Simulation summary

CaMg₂Ti₂O₇ [Cmc2₁] (calculated at 600 K) was studied in r2SCAN, where its lattice thermal conductivity along the a axis within a single 100 nm grain equals 2.3 W m-1 K-1, its b-axis κph within one 100 nm crystallite equals 2.8 W m-1 K-1 and its c-axis lattice thermal conductivity of a single 100 nm grain equals 2.5 W m-1 K-1.
Within r2SCAN, NaZnHP₂O₇ [P1̄] (calculated at 300 K) is found to have a lattice thermal conductivity along the a axis within a single 100 nm grain of 1.8 W m-1 K-1, a b-axis κph within one 100 nm crystallite of 1.4 W m-1 K-1 and a c-axis lattice thermal conductivity of a single 100 nm grain of 1.4 W m-1 K-1.
PdCrO₄ [Cmmm] (calculated at 600 K) was studied in r2SCAN, where its lattice thermal conductivity along the a axis within a single 100 nm grain equals 8.5 W m-1 K-1, its b-axis κph within one 100 nm crystallite equals 10 W m-1 K-1 and its c-axis lattice thermal conductivity of a single 100 nm grain equals 19 W m-1 K-1.
beta-Ti₂Se (calculated at 300 K) was studied in r2SCAN (remark: metallic, and in good metals electrons carry most of the heat; the lattice part leaves out scattering by electrons, so may be too high), where its lattice thermal conductivity along the a axis within a single 100 nm grain equals 3.5 W m-1 K-1, its b-axis κph within one 100 nm crystallite equals 7.5 W m-1 K-1 and its c-axis lattice thermal conductivity of a single 100 nm grain equals 4.5 W m-1 K-1.